At the PBEsol+DMFT level, Ti2Ta5Hf (I4/mmm) shows an electronic heat capacity coefficient γ of 34.800 mJ/(mol K²).